* Cs3F9Hg2Ni (#164): r2SCAN+U number of electrons in occupied 2p states per F atom 5.8, mean energy of the filled fluorine 2p states measured from the valence band edge -2.63 eV
* Cs3F7Ru (#127): r2SCAN number of electrons in occupied 5p states per Cs atom 5.9, mean energy of the filled cesium 5p states measured from the valence band edge -7.15 eV, number of electrons in occupied 4d states per Ru atom 5.6, mean energy of the filled ruthenium 4d states measured from the valence band edge -4.09 eV, number of electrons in occupied 2p states per F atom 5.6, mean energy of the filled fluorine 2p states measured from the valence band edge -4.33 eV
* C12H9BrN4O (#2): r2SCAN+rVV10 number of electrons in occupied 2p states per N atom 3.4, mean energy of the filled nitrogen 2p states measured from the valence band edge -4.68 eV, number of electrons in occupied 4p states per Br atom 5.0, mean energy of the filled bromine 4p states measured from the valence band edge -2.58 eV
* Fe6Ge6Sc (#191): r2SCAN number of electrons in occupied 4p states per Ge atom 3.0, occupied Ge 4p band centre relative to E_F -4.19 eV
* BaI2·2H2O (C2/c): r2SCAN number of electrons in occupied 5p states per I atom 5.7, mean energy of the filled iodine 5p states measured from the valence band edge -1.04 eV
* Sr2OSe (P21/c): r2SCAN+rVV10 number of electrons in occupied 2p states per O atom 5.4, mean energy of the filled oxygen 2p states measured from the valence band edge -1.08 eV, number of electrons in occupied 4p states per Se atom 5.4, mean energy of the filled selenium 4p states measured from the valence band edge -0.96 eV
* Ti2NiSb2 (P63/mmc): r2SCAN number of electrons in occupied 3d states per Ti atom 3.0, occupied Ti 3d band centre relative to E_F -2.03 eV, number of electrons in occupied 3d states per Ni atom 9.0, occupied Ni 3d band centre relative to E_F -2.39 eV, number of electrons in occupied 5s states per Sb atom 1.6, occupied Sb 5s band centre relative to E_F -10.63 eV
* AgCaCl5Zn (#15): r2SCAN+rVV10 number of electrons in occupied 4d states per Ag atom 9.9, mean energy of the filled silver 4d states measured from the valence band edge -1.23 eV, number of electrons in occupied 3d states per Zn atom 10, mean energy of the filled zinc 3d states measured from the valence band edge -5.53 eV, number of electrons in occupied 3p states per Cl atom 5.7, mean energy of the filled chlorine 3p states measured from the valence band edge -2.10 eV